First-principles data

Compound, Space group, Method, Result
CaCr2P2, I4/mmm, DFT-r2SCAN, quadrupole coupling size (Cr) 11.7 MHz; highest NQR line (Cr) 5.86 MHz; field gradient Vzz (P) 3.40 ×10²¹ V/m²; field gradient's asymmetry (P) 0.00
Cs2Np2ZrSe6, C2/m, r2SCAN+rVV10, quadrupole coupling size (Zr) 2.41 MHz; highest NQR line (Zr) 0.651 MHz